DFT results

Task: estimate the r2SCAN result for BiLi3Cs3Sb [R3m].
Answer: total spin moment per formula unit 0.00 μB

Q: What does r2SCAN give for PtCo3 [P63/mmc]?
A: The total spin moment per formula unit is 6.10 μB.

Task: estimate the r2SCAN+rVV10 result for ZnNi3 [Pm-3m].
Answer: total spin moment per formula unit 1.44 μB

Task: estimate the PBEsol result for In2NiYb [Cmcm].
Answer: total spin moment per formula unit 0.00 μB